Computed values

[r²SCAN] YZrSb in I4/mmm: unit cell volume = 305.0 Å³, number of atoms in the cell = 12, volume per atom = 25.42 Å³
[r²SCAN+U] Li4MnGeO6 in C2: volume of the unit cell = 199.7 Å³, number of atoms in the cell = 24
[PBEsol+U] CsRbMgMnF6 in Pmmm: unit cell volume = 148.3 Å³, number of atoms in the cell = 10, volume per atom = 14.83 Å³
[MACE-MPA-0 (machine-learned potential)] rutile-type calcium bromide: unit cell volume = 207.9 Å³, number of formula units Z = 2
[r²SCAN] Ba2Ni2Au in Immm: unit cell volume = 244.6 Å³, number of atoms in the cell = 10
[PBEsol] Ba4SeTe3 in Pmmm: cell volume V = 321.3 Å³, number of formula units Z = 1, volume per atom = 40.16 Å³
[SevenNet-l3i5 (machine-learned potential)] LuMo6S8 in R-3: cell volume (hexagonal axes) = 815.7 Å³, number of formula units Z = 3
[r²SCAN+rVV10] Mg2FeRu(P2O7)2 in P-1: cell volume = 484.9 Å³, number of atoms in the cell = 44